| Compound | Symmetry | System | Method | Remark | Seebeck coefficient at 600 K (doping 1e+18 per cm³) [μV/K] | Seebeck coefficient at 600 K (doping 1e+19 per cm³) [μV/K] | Seebeck coefficient at 600 K (doping 1e+20 per cm³) [μV/K] | Seebeck coefficient at 600 K (doping 1e+21 per cm³) [μV/K] |
|---|---|---|---|---|---|---|---|---|
| F2O2PRb | Pnma | holes | r2SCAN with spin–orbit coupling | The holes are so heavy that they may hop rather than move in bands, which the calculation assumes | 810 | 612 | 413 | 212 |
| Sn3Sr5 | I4/mcm | electrons | r2SCAN with spin–orbit coupling | The undoped crystal's own electrons and holes change the coefficient by 10 μV/K or more up to 10²⁰ per cm³ at 300 K, up to 10²⁰ at 600 K and up to 10²⁰ at 900 K, and the second set's often at heavier doping and lower temperature too. Those values hang on the overlap, and on giving electrons and holes the same relaxation time. r2SCAN can close a real gap. HSE06 gives these bands no gap | -47 | -48 | -60 | -54 |